DFT-r2SCAN gives BaPt₂Al₃ [Cmcm] a states at Fermi level with spin-orbit coupling of 0.36 per eV per atom.